Computed values

At the HSE level, MnAuSe₄ in P2/m (spins 120° spiral) shows a magnetization M of 0.00 μB/atom.
According to r²SCAN+U, Mn₂SiO₅ in Pnnm has a magnetization M of 0.00 μB/atom.